Calculated properties

compound & symmetry & theory & inverse screening length [Å⁻¹] \\
\hline
cristobalite-type BAsO$_4$ & I$\bar{4}$ & a fit to the RPA's screening (on r²SCAN's bands) & 1.41 \\
ordered Sc$_{0.25}$In$_{0.75}$N & Cm & a fit to the RPA's screening (on r²SCAN's bands) & 1.34 \\